Formula & Symmetry & experimental value & Theory & Result \\
\hline
Ba2 Ce1 O6 Pt1 & Fm-3m & - & r2SCAN & molar heat capacity at constant volume at 50 K 53 J/(mol K); molar heat capacity at constant volume at 100 K 112 J/(mol K); molar heat capacity at constant volume at 200 K 177 J/(mol K); molar heat capacity at constant volume at 298 K 207 J/(mol K); molar heat capacity at constant volume at 600 K 236 J/(mol K); molar heat capacity at constant volume at 1000 K 244 J/(mol K) \\
ordered Sn$_{0.25}$Si$_{0.75}$ & Cmcm & - & r2SCAN & lowest Γ-point phonon frequency excluding acoustic modes (imaginary reported as negative) 61.58 cm⁻¹; mean linear thermal expansivity at room temperature 3.770 10⁻⁶/K; thermodynamic Grüneisen parameter γ$_{th}$ at room temperature 0.591; constant-pressure heat capacity at room temperature 21.14 J/(mol K); third-law entropy at 298.15 K 24.46 J/(mol K) \\
Ta2InB & P63/mmc & - & r2SCAN & energy above hull (E$_{hull}$) 7 meV/atom; E$_{coh}$ 6.58 eV/atom; total density of states (TDOS) at E$_{F}$ 0.23 per eV per atom; γ$_{band}$ 2.12 mJ/(mol K²); calculated density 12.48 g/cm^3; E$_{form}$ (SOC) -0.467 eV/atom \\
Cu2 Ge1 Te3 & Imm2 & Cu2 Ge1 Te3 (phase not stated): standard entropy 236 J/(mol K) (298 K, EMF) & r2SCAN+rVV10 & vib. entropy (50 K) 39.6 J/(mol K); vib. entropy (100 K) 99.0 J/(mol K); vib. entropy (200 K) 186.6 J/(mol K); vib. entropy (298 K) 242.4 J/(mol K); vib. entropy (600 K) 345.0 J/(mol K); vib. entropy (1000 K) 421.2 J/(mol K) \\
Br8 Cd1 Co2 Cs1 & R-3 & - & r2SCAN+U+rVV10 & energy above hull (E$_{hull}$) 93 meV/atom; total density of states (TDOS) at E$_{F}$ 0.89 per eV per atom; γ$_{band}$ 25.2 mJ/(mol K²); calculated density 4.56 g/cm^3 \\
Ga4 K3 Na1 O8 & Pca2$_{1}$ & - & a learned potential, harmonic, on a structure that the potential relaxed and DFT didn't & upper-to-lower edge frequency ratio of the lowest phonon band gap (machine-learning potential, 1 if no gap) 1.06; MLIP zero-point energy E$_{ZPE}$ 60.1 meV/atom; MLIP vibrational entropy S$_{vib}$ at 298 K 371 J/(mol K) \\
Ca1 Mg1 Zn4 & F-43m & - & r2SCAN & energy above hull (E$_{hull}$) 44 meV/atom; E$_{coh}$ 1.83 eV/atom; total density of states (TDOS) at E$_{F}$ 0.34 per eV per atom; γ$_{band}$ 4.86 mJ/(mol K²); calculated density 5.05 g/cm^3 \\
Al1 Au1 Ni2 & Pmmn & - & r2SCAN & energy above hull (E$_{hull}$) 72 meV/atom; E$_{coh}$ 4.39 eV/atom; total density of states (TDOS) at E$_{F}$ 0.41 per eV per atom; γ$_{band}$ 3.92 mJ/(mol K²); calculated density 11.07 g/cm^3; E$_{form}$ (SOC) -0.333 eV/atom \\